Q: What does Boltzmann transport with scattering in proportion to the density of states (r2SCAN's bands fitted to HSE06's, with spin-orbit coupling) give for delafossite RhCuO2?
A: The Seebeck coefficient at 600 K and an electron concentration of 10²¹ cm⁻³ with a scattering rate proportional to the density of states is -75 μV/K and the thermopower at 600 K for hole doping of 10²¹ cm⁻³ in the DOS scattering model is 205 μV/K.